Simulation summary

With DFT (r2SCAN), we obtain for SrPdCuSn2 (space group I-4m2) a distance to the convex hull of 48 meV per atom, a cohesive energy of 3.79 eV per atom, a density of states at the Fermi level of 0.45 per eV per atom, a bare linear specific-heat coefficient γb of 5.30 mJ/(mol K²), a density of 7.07 g/cc and an energy of formation including the spin-orbit interaction of -0.523 eV per atom.

Calculations on Hf6RuGa2 (space group P-62m) with DFT (r2SCAN) yield a distance to the convex hull of 69 meV per atom, a cohesive energy of 6.01 eV per atom, a density of states at the Fermi level of 0.92 per eV per atom, a bare linear specific-heat coefficient γb of 19.53 mJ/(mol K²), a density of 12.37 g/cc and an energy of formation including the spin-orbit interaction of -0.437 eV per atom.

With DFT (r2SCAN), we obtain for NiPd2Zn4 (space group I4/mmm) a distance to the convex hull of 76 meV per atom, a cohesive energy of 3.04 eV per atom, a density of states at the Fermi level of 0.36 per eV per atom, a bare linear specific-heat coefficient γb of 5.88 mJ/(mol K²) and a density of 8.87 g/cc.

With r2SCAN+U, we obtain for Cr2MoF8 (space group C2/m) a distance to the convex hull of 96 meV per atom, a density of states at the Fermi level of 0.09 per eV per atom, a bare linear specific-heat coefficient γb of 2.4 mJ/(mol K²) and a density of 4.20 g/cc.

With DFT (r2SCAN), we obtain for Hf3TaMn4 (space group P4/mmm) a distance to the convex hull of 122 meV per atom, a cohesive energy of 5.02 eV per atom, a density of states at the Fermi level of 0.75 per eV per atom, a bare linear specific-heat coefficient γb of 14.16 mJ/(mol K²), a density of 11.91 g/cc and an energy of formation including the spin-orbit interaction of -0.034 eV per atom.

Calculations on CaPd5In7 (space group Imm2) with DFT (r2SCAN) yield a distance to the convex hull of 66 meV per atom, a cohesive energy of 3.58 eV per atom, a density of states at the Fermi level of 0.40 per eV per atom, a bare linear specific-heat coefficient γb of 12.3 mJ/(mol K²) and a density of 8.84 g/cc.

With DFT (r2SCAN), we obtain for Y12Al7P (space group I4/mcm) a distance to the convex hull of 3 meV per atom, a cohesive energy of 4.43 eV per atom, a density of states at the Fermi level of 0.47 per eV per atom, a bare linear specific-heat coefficient γb of 22.2 mJ/(mol K²) and a density of 4.13 g/cc.

With DFT (r2SCAN), we obtain for Sr2NiCuN (space group P4/mmm) a distance to the convex hull of 83 meV per atom, a cohesive energy of 3.72 eV per atom, a density of states at the Fermi level of 0.47 per eV per atom, a bare linear specific-heat coefficient γb of 5.60 mJ/(mol K²) and a density of 5.09 g/cc.

Calculations on TaNiPt (space group Ama2) with DFT (r2SCAN) yield a distance to the convex hull of 1 meV per atom, a cohesive energy of 6.68 eV per atom, a density of states at the Fermi level of 0.38 per eV per atom, a bare linear specific-heat coefficient γb of 2.70 mJ/(mol K²), a density of 16.51 g/cc and an energy of formation including the spin-orbit interaction of -0.587 eV per atom.

Calculations on MnCoB2 (space group Pmc21) with DFT (r2SCAN) yield a distance to the convex hull of 63 meV per atom, a cohesive energy of 5.40 eV per atom, a density of states at the Fermi level of 0.39 per eV per atom, a bare linear specific-heat coefficient γb of 3.72 mJ/(mol K²) and a density of 7.01 g/cc.

Measurements on Re3As7 (Im-3m) find a formation enthalpy of -95.395 kJ/mol, or -0.09887 eV/atom (single crystal, 298.15 K). With DFT (r2SCAN), we obtain for Re3As7 (space group Im-3m) a distance to the convex hull of 29 meV per atom, a cohesive energy of 4.35 eV per atom, a density of states at the Fermi level of 0.58 per eV per atom, a bare linear specific-heat coefficient γb of 13.8 mJ/(mol K²), a density of 10.58 g/cc and an energy of formation including the spin-orbit interaction of -0.055 eV per atom.

With r2SCAN+rVV10, we obtain for AgSnTe2 (space group R-3m) a distance to the convex hull of 0.0 meV per atom, a cohesive energy of 3.12 eV per atom, a density of states at the Fermi level of 0.22 per eV per atom, a bare linear specific-heat coefficient γb of 2.08 mJ/(mol K²), a density of 7.35 g/cc and an energy of formation including the spin-orbit interaction of -0.199 eV per atom.

With DFT (r2SCAN), we obtain for UFe8Al4 (space group I4/mmm) a distance to the convex hull of 83 meV per atom, a cohesive energy of 4.53 eV per atom, a density of states at the Fermi level of 0.58 per eV per atom, a bare linear specific-heat coefficient γb of 17.8 mJ/(mol K²), a density of 7.29 g/cc and an energy of formation including the spin-orbit interaction of -0.139 eV per atom.

With DFT (r2SCAN), we obtain for Sr2Pd3AuSb4 (space group P-4m2) a distance to the convex hull of 31 meV per atom, a cohesive energy of 3.72 eV per atom, a density of states at the Fermi level of 0.36 per eV per atom, a bare linear specific-heat coefficient γb of 8.5 mJ/(mol K²), a density of 8.17 g/cc and an energy of formation including the spin-orbit interaction of -0.772 eV per atom.

Calculations on Y12Fe3In2 (space group I4/mmm) with DFT (r2SCAN) yield a distance to the convex hull of 37 meV per atom, a cohesive energy of 4.16 eV per atom, a density of states at the Fermi level of 0.44 per eV per atom, a bare linear specific-heat coefficient γb of 17.5 mJ/(mol K²) and a density of 5.18 g/cc.

With DFT (r2SCAN), we obtain for U2Np3NbN6 (space group C2/m) a distance to the convex hull of 20 meV per atom, a cohesive energy of 6.45 eV per atom, a density of states at the Fermi level of 0.56 per eV per atom, a bare linear specific-heat coefficient γb of 15.8 mJ/(mol K²), a density of 13.55 g/cc and an energy of formation including the spin-orbit interaction of -1.548 eV per atom.

With DFT (r2SCAN), we obtain for ordered ZrGe0.5Si0.5 (space group P21/m) a distance to the convex hull of 16 meV per atom, a cohesive energy of 5.89 eV per atom, a density of states at the Fermi level of 0.24 per eV per atom, a bare linear specific-heat coefficient γb of 1.14 mJ/(mol K²) and a density of 6.47 g/cc.

With DFT (r2SCAN), we obtain for CaYGa3 (space group Cmcm) a distance to the convex hull of 2 meV per atom, a cohesive energy of 3.62 eV per atom, a density of states at the Fermi level of 0.42 per eV per atom, a bare linear specific-heat coefficient γb of 4.90 mJ/(mol K²) and a density of 4.92 g/cc.

With DFT (r2SCAN), we obtain for Zr3Rh2Si3 (space group Cmcm) a distance to the convex hull of 16 meV per atom, a cohesive energy of 6.34 eV per atom, a density of states at the Fermi level of 0.65 per eV per atom, a bare linear specific-heat coefficient γb of 12.16 mJ/(mol K²) and a density of 7.06 g/cc.

With DFT (r2SCAN), we obtain for Y2MgSe3 (space group I4/mmm) a distance to the convex hull of 68 meV per atom, a cohesive energy of 4.72 eV per atom, a density of states at the Fermi level of 0.28 per eV per atom, a bare linear specific-heat coefficient γb of 3.90 mJ/(mol K²) and a density of 5.29 g/cc.

Calculations on Zr5Ga2Al (space group I4/mcm) with DFT (r2SCAN) yield a distance to the convex hull of 53 meV per atom, a cohesive energy of 5.21 eV per atom, a density of states at the Fermi level of 0.71 per eV per atom, a bare linear specific-heat coefficient γb of 13.52 mJ/(mol K²) and a density of 6.24 g/cc.

With DFT (r2SCAN), we obtain for Ca2Au2SbP (space group P3m1) a distance to the convex hull of 58 meV per atom, a cohesive energy of 3.73 eV per atom, a density of states at the Fermi level of 0.07 per eV per atom, a bare linear specific-heat coefficient γb of 1.08 mJ/(mol K²), a density of 7.46 g/cc and an energy of formation including the spin-orbit interaction of -0.919 eV per atom.

With DFT (r2SCAN), we obtain for γ-CuTi-type TiAg a distance to the convex hull of 0.0 meV per atom, a cohesive energy of 3.83 eV per atom, a density of states at the Fermi level of 0.33 per eV per atom, a bare linear specific-heat coefficient γb of 1.56 mJ/(mol K²) and a density of 7.55 g/cc.

With DFT (r2SCAN), we obtain for La3Mg7Pd4 (space group C2/m) a distance to the convex hull of 39 meV per atom, a cohesive energy of 3.40 eV per atom, a density of states at the Fermi level of 0.60 per eV per atom, a bare linear specific-heat coefficient γb of 19.7 mJ/(mol K²) and a density of 5.28 g/cc.

With DFT (r2SCAN), we obtain for LaCo2Ga2 (space group I4/mmm) a distance to the convex hull of 145 meV per atom, a cohesive energy of 4.16 eV per atom, a density of states at the Fermi level of 0.58 per eV per atom, a bare linear specific-heat coefficient γb of 6.85 mJ/(mol K²) and a density of 7.39 g/cc.

With DFT (r2SCAN), we obtain for YScZn4 (space group Immm) a distance to the convex hull of 32 meV per atom, a cohesive energy of 2.75 eV per atom, a density of states at the Fermi level of 0.57 per eV per atom, a bare linear specific-heat coefficient γb of 8.04 mJ/(mol K²) and a density of 5.90 g/cc.

Calculations on Ba8Sr2Ga (space group C2/m) with DFT (r2SCAN) yield a distance to the convex hull of 55 meV per atom, a cohesive energy of 2.12 eV per atom, a density of states at the Fermi level of 0.85 per eV per atom, a bare linear specific-heat coefficient γb of 22.0 mJ/(mol K²) and a density of 3.50 g/cc.

Calculations on Ba2CuSbO6 (space group I4/mmm) with DFT (r2SCAN) yield a distance to the convex hull of 51 meV per atom, a cohesive energy of 4.77 eV per atom, a density of states at the Fermi level of 0.07 per eV per atom, a bare linear specific-heat coefficient γb of 1.7 mJ/(mol K²), a density of 6.79 g/cc and an energy of formation including the spin-orbit interaction of -2.006 eV per atom.

Calculations on BiSn3Te4 (space group R-3m) with r2SCAN+rVV10 yield a distance to the convex hull of 69 meV per atom, a cohesive energy of 3.07 eV per atom, a density of states at the Fermi level of 0.53 per eV per atom, a bare linear specific-heat coefficient γb of 10.08 mJ/(mol K²), a density of 7.01 g/cc and an energy of formation including the spin-orbit interaction of -0.203 eV per atom.

With DFT (r2SCAN), we obtain for Ce2PaO6 (space group P-3m1) a distance to the convex hull of 0.0 meV per atom, a cohesive energy of 7.40 eV per atom, a density of states at the Fermi level of 0.61 per eV per atom, a bare linear specific-heat coefficient γb of 12.87 mJ/(mol K²), a density of 8.18 g/cc and an energy of formation including the spin-orbit interaction of -3.925 eV per atom.

With DFT (r2SCAN), we obtain for Rh2CrSi (space group I4/mmm) a distance to the convex hull of 0.0 meV per atom, a cohesive energy of 5.34 eV per atom, a density of states at the Fermi level of 0.38 per eV per atom, a bare linear specific-heat coefficient γb of 3.64 mJ/(mol K²) and a density of 9.10 g/cc.

Calculations on BaAg2Sb2 (space group P4/nmm) with r2SCAN+rVV10 yield a distance to the convex hull of 6 meV per atom, a cohesive energy of 3.41 eV per atom, a density of states at the Fermi level of 0.33 per eV per atom, a bare linear specific-heat coefficient γb of 3.85 mJ/(mol K²), a density of 7.39 g/cc and an energy of formation including the spin-orbit interaction of -0.578 eV per atom.